First-principles data

Na2Fe(SO4)2·2H2O [P21/c] by r²SCAN+U -> zz component of the Na electric-field-gradient tensor in its principal axis system -1.16 ×10²¹ V/m², Na-site field-gradient asymmetry parameter 0.41, magnitude of CQ(Na) 2.91 MHz, position of the highest-frequency peak in the sodium NQR spectrum 1.50 MHz, zz component of the Fe electric-field-gradient tensor in its principal axis system 20.9 ×10²¹ V/m², Fe-site field-gradient asymmetry parameter 0.53
NiPd2 (031) [#71] by DFT-r2SCAN -> electron work function 4.86 eV
Fe14GaTi [#65] by DFT-r2SCAN -> number of electrons in occupied 3d states per Ti atom 3.0, centroid of the occupied Ti 3d PDOS (EF = 0) -2.18 eV, number of electrons in occupied 3d states per Fe atom 6.8, centroid of the occupied Fe 3d PDOS (EF = 0) -2.34 eV, number of electrons in occupied 4s states per Ga atom 1.3, centroid of the occupied Ga 4s PDOS (EF = 0) -7.68 eV
Ag2In3PdY3 [#189] by DFT-r2SCAN -> ratio of absorption cross-section to particle volume for a small sphere suspended in water at wavelengths of 400 to 700 nm 17 μm²/μm³, ratio of absorption cross-section to particle volume for a small sphere suspended in water at wavelengths of 700 to 1350 nm 5.9 μm²/μm³
Al4Sc3Zn2 [#12] by DFT-r2SCAN -> CIELAB lightness L* 75, redness (a*) 2, yellowness (b*) 6, chroma C* 6
Ba2CuZnO4 [P4/mmm] by DFT-r2SCAN -> electron DOS effective mass 2.0 mₑ, effective density of states for electrons at T = 300 K 7.2e+19 per cm³, energy of the next same-spin conduction band above the lowest conduction band 0.89 eV, hole effective mass mp* 0.50 mₑ, mh* (DOS) 2.2 mₑ, Nv at 300 K 8e+19 per cm³
1T-RhTe2 [P-3m1] by r²SCAN+rVV10 -> average Rh vibrational frequency ωav 153 1/cm, average Te vibrational frequency ωav 115 1/cm
rutile molybdenum dioxide by r²SCAN+U -> αa (300 K) 4.4 ppm/°C, b-axis CTE at 300 K 4.4 ppm/°C, αc(300 K) 3.3 ppm/°C
CaNi2P2 (101) [#139], terminated by P over Ni by DFT-r2SCAN -> azimuthally averaged tensile surface stress 0.3 N/m
C7H6CuIN4 [P-1] by r²SCAN+rVV10 -> effective electron mass at 4° to the [1−11] direction 2.9 mₑ, effective electron mass at 21° to the [111] direction 4.2 mₑ, effective electron mass at 13° to the [10−1] direction 30 mₑ
Ag2BaS2Se2Sn [#5] by r²SCAN+rVV10 -> rigidity modulus 16.0 GPa, Young's modulus E 42.2 GPa, Poisson's ratio 0.32, crystallographic density Dx 5.49 g/cm³, bulk modulus B 36.7 GPa, universal elastic anisotropy index 0.61
VMoN2 [Pnnm] by PET-MAD-S 1.6 (machine-learned potential) -> Voigt–Reuss–Hill shear modulus 193.8 GPa, VRH Young's modulus 476.6 GPa, polycrystalline Poisson's ratio ν (Hill average) 0.230, aggregate compressional wave velocity VP 8.452 km s⁻¹, transverse wave speed cT in a polycrystalline solid 5.006 km s⁻¹, θD from elastic constants 782.5 K
Rh2SbTe [#187] by DFT-r2SCAN -> Rh 4d partial density of states at the Fermi level per eV per Rh atom 0.56, Sb 5s partial density of states at the Fermi level per eV per Sb atom 0.048, Sb 5p partial density of states at the Fermi level per eV per Sb atom 0.30, Te 5s partial density of states at the Fermi level per eV per Te atom 0.058, Te 5p partial density of states at the Fermi level per eV per Te atom 0.44
Mg8RhPd2 [Immm] by DFT-r2SCAN (remark: metallic, and in good metals electrons carry most of the heat) -> Pugh's ductility index (B/G) 2.34, speed of sound (longitudinal) 5.08 km s⁻¹, shear wave velocity 2.65 km s⁻¹, average sound velocity 2.97 km s⁻¹, T_Debye 336 K, lower limit of lattice thermal conductivity 0.84 W/m·K
YZr2Pt9 [P4/mmm], W substituting for Zr, 1 in 4 by DFT-r2SCAN -> lattice constant a 4.030 Å, length of lattice vector c 12.13 Å, average of the 12 shortest interatomic distances from the doping site 2.794 Å, relative variation of the volume per atom -0.847 %
Ac2LaP3 [#71] by r²SCAN+rVV10 -> conduction-band effective mass along c 0.17 mₑ, electron effective mass me* along the a direction 0.18 mₑ, electron effective mass along the b axis 0.19 mₑ
Ba6I3IrTe2 [#12] by r²SCAN+rVV10 -> zz component of the Te electric-field-gradient tensor in its principal axis system 1.88 ×10²¹ V/m², Te-site field-gradient asymmetry parameter 0.31
Na2Ga2SeS2 [C2/m] by DFT-HSE06 -> theoretical lowest direct bandgap 2.62 eV, theoretical fundamental gap including spin–orbit effects 2.61 eV
BiGa4Sb3 [#160] by DFT-r2SCAN -> formation energy -0.18 eV atom⁻¹
Ba2Bi2O2S3 [#12] by r²SCAN+rVV10 and r²SCAN -> position of the strongest infrared absorption band 103 1/cm, highest infrared intensity among the vibrational modes 1855 km/mol, total IR intensity 6799 km/mol, wavenumber of the highest-lying longitudinal polar phonon 594 1/cm
CaVOS2 [C2/m] by DFT-HSE06 -> theoretical bandgap energy 0.00 eV
C-type yttria, substitutional Si on the Y site by DFT-HSE06 -> (2+/+) defect level above the top of the valence band 0.69 eV, (2+/+) defect level below the bottom of the conduction band 4.97 eV, (+/-) defect level above the top of the valence band 4.66 eV, (+/-) defect level below the bottom of the conduction band 1.00 eV
Hf3O12Pb4Ti [#7] by DFT-r2SCAN -> crystallographic density Dx 9.58 g/cm³, cohesive energy per atom 6.16 eV atom⁻¹
C5Ni2Yb4 [#25] by DFT-r2SCAN -> zz component of the Ni electric-field-gradient tensor in its principal axis system 7.43 ×10²¹ V/m², Ni-site field-gradient asymmetry parameter 0.11, magnitude of CQ(Ni) 29.1 MHz, position of the highest-frequency peak in the nickel NQR spectrum 14.6 MHz